{"formula": "HfTiFe3Sb2", "sg": "P1", "xc": "r²SCAN", "volume of the unit cell (21 atoms) [Å³]": 324.0, "volume per atom [Å³]": 15.43}
{"formula": "cubic Sc2IrPd", "sg": "Fm-3m", "xc": "r²SCAN", "volume of the unit cell (16 atoms) [Å³]": 274.4}
{"formula": "rhombohedral La2Ir3Be", "sg": "R-3m", "xc": "PBE", "unit-cell volume (hexagonal axes, Z = 3) [Å³]": 329.6, "volume per atom [Å³]": 18.31}
{"formula": "AlS2", "sg": "R3m", "xc": "rev-vdW-DF2", "unit cell volume (hexagonal axes) [Å³]": 163.2, "number of atoms in the cell": 9, "volume per atom [Å³]": 18.13}
{"formula": "WCu", "sg": "R-3m", "xc": "PBEsol", "conventional cell volume (hexagonal axes, Z = 3) [Å³]": 83.73}
{"formula": "Li2HfI6", "sg": "C2", "xc": "r2SCAN+rVV10", "volume of the conventional unit cell [Å³]": 619.4, "number of atoms in the cell": 18}
{"formula": "triclinic In8Al3GaP12", "sg": "P1", "xc": "PET-OMAD-S (machine-learned potential)", "unit cell volume [Å³]": 566.3, "number of formula units Z": 1}
{"formula": "Mg2Cd4S3Se3", "sg": "P3m1", "xc": "r²SCAN", "unit cell volume [Å³]": 314.9, "number of atoms in the cell": 12, "volume per atom [Å³]": 26.24}
{"formula": "tetragonal LaMg2PN4", "sg": "I-42m", "xc": "HSE06", "volume of the unit cell (16 atoms) [Å³]": 194.6}
{"formula": "Pb4SnSe5", "sg": "R-3m", "xc": "LDA", "conventional cell volume (hexagonal axes, Z = 3) [Å³]": 802.5}
{"formula": "tetragonal LaNi2BiSb", "sg": "P4/nmm", "xc": "PBEsol", "conventional cell volume (Z = 2) [Å³]": 205.9}
{"formula": "rock-salt scandium phosphide", "sg": "Fm-3m", "xc": "PET-OMat-S (machine-learned potential)", "cell volume (Z = 4) [Å³]": 150.6, "volume per atom [Å³]": 18.83}
{"formula": "monoclinic CoNbF7", "sg": "P21/m", "xc": "PBE+U", "unit cell volume [Å³]": 269.3, "number of formula units Z": 2}
{"formula": "orthorhombic Ti2CrCo3Sb3", "sg": "Imm2", "xc": "PBEsol", "unit-cell volume (18 atoms) [Å³]": 292.5}
{"formula": "monoclinic CsBSe3", "sg": "P21/c", "xc": "r²SCAN", "unit cell volume (20 atoms) [Å³]": 595.0}
{"formula": "InBiS3", "sg": "Cmc21", "xc": "r2SCAN+D3(BJ)", "unit cell volume (20 atoms) [Å³]": 501.9}
{"formula": "monoclinic BaSc8As2Se8", "sg": "P2/m", "xc": "r²SCAN", "cell volume [Å³]": 446.9, "number of formula units Z": 1}
{"formula": "rock-salt yttrium nitride", "sg": "Fm-3m", "xc": "r²SCAN", "unit cell volume (8 atoms) [Å³]": 117.4}
{"formula": "Sc2CoNiGa10", "sg": "P4/mmm", "xc": "r²SCAN", "volume of the unit cell (Z = 1) [Å³]": 221.6, "volume per atom [Å³]": 15.83}
{"formula": "monoclinic ordered Sc0.6Al0.4N", "sg": "C2/m", "xc": "SevenNet-0 (machine-learned potential)", "cell volume V [Å³]": 207.6, "number of atoms in the cell": 20, "volume per atom [Å³]": 10.38}
{"formula": "BaLi2Se2", "sg": "I4/mmm", "xc": "PBE", "conventional cell volume [Å³]": 232.8, "number of atoms in the cell": 10, "volume per atom [Å³]": 23.28}
{"formula": "anatase titanium dioxide", "sg": "I41/amd", "xc": "PBE", "unit cell volume (Z = 4) [Å³]": 140.2}
{"formula": "orthorhombic BaCu2O2", "sg": "C222", "xc": "r²SCAN", "unit-cell volume (Z = 2) [Å³]": 196.0}
{"formula": "cubic K2MgGeO4", "sg": "F-43m", "xc": "MACE-MPA-0 (machine-learned potential)", "unit-cell volume (32 atoms) [Å³]": 605.9}
{"formula": "orthorhombic MnTaAsO2", "sg": "Cmcm", "xc": "r²SCAN", "unit cell volume (20 atoms) [Å³]": 301.8}
{"formula": "tetragonal BaCo2Si2", "sg": "I4/mmm", "xc": "SG4", "cell volume V (10 atoms) [Å³]": 178.1, "volume per atom [Å³]": 17.81}
{"formula": "orthorhombic Ba2PtP2", "sg": "Cmc21", "xc": "PBE", "unit cell volume [Å³]": 537.0, "number of formula units Z": 4, "volume per atom [Å³]": 26.85}
{"formula": "TaWB", "sg": "Cmcm", "xc": "PBE", "cell volume V (Z = 4) [Å³]": 155.8, "volume per atom [Å³]": 12.98}
{"formula": "monoclinic Fe3CoNi8", "sg": "P2/m", "xc": "MACE-MPA-0 (machine-learned potential)", "cell volume [Å³]": 134.2, "number of atoms in the cell": 12, "volume per atom [Å³]": 11.18}
{"formula": "tetragonal ThNi2Si2", "sg": "I4/mmm", "xc": "r²SCAN", "unit cell volume [Å³]": 157.7, "number of atoms in the cell": 10}
{"formula": "α2-Au3Zn", "xc": "PBE", "volume of the unit cell (32 atoms) [Å³]": 547.5}
{"formula": "CaRh2B2", "sg": "Fddd", "xc": "r²SCAN", "unit cell volume (40 atoms) [Å³]": 574.5, "volume per atom [Å³]": 14.36}